crystal & symmetry & method & unit-cell volume [Å³] & number of formula units Z \\
\hline
trigonal TiSi$_{3}$C$_{4}$ & P3m1 & DFT-PBEsol & 87.52 & 1 \\